DFT results

hexagonal PtZn5 (P-62m, #189) / DFT (r2SCAN) / absorptive part of the interband relative permittivity at 0.5 eV 38 / absorptive part of the interband relative permittivity at 0.75 eV 42 / absorptive part of the interband relative permittivity at 1 eV 41 / absorptive part of the interband relative permittivity at 1.25 eV 26 / absorptive part of the interband relative permittivity at 1.5 eV 18 / absorptive part of the interband relative permittivity at 2 eV 12
monoclinic Cl8Co2SbTl (C2/m, #12) / hybrid DFT (HSE06) / theoretical Eg^dir 3.63 eV / theoretical band-gap energy (incl. SOC) 3.57 eV
trigonal Bi2Cs2Ga2O7 (P-3m1, #164) / DFT (r2SCAN) / Ga–O nearest-neighbor distance 1.81 Å / Bi–O nearest-neighbor distance 2.06 Å / Cs–O nearest-neighbor distance 3.19 Å
LuTe3 (Cmcm), holes / r2SCAN + SOC (remark: The undoped crystal's own electrons and holes change the coefficient by 10 μV/K or more up to 10²⁰ per cm³ at 300 K, up to 10²¹ at 600 K and up to 10²¹ at 900 K, and the second set's often at heavier doping and lower temperature too. Those values, of which some even have their sign reversed, hang on the overlap, and on giving electrons and holes the same relaxation time. r2SCAN can close a real gap) / Seebeck coefficient α for a doping density of 1e+18/cm³ at 900 K -10 μV/K / Seebeck coefficient α for a doping density of 1e+19/cm³ at 900 K -10 μV/K / Seebeck coefficient α for a doping density of 1e+20/cm³ at 900 K -10 μV/K / Seebeck coefficient α for a doping density of 1e+21/cm³ at 900 K -13 μV/K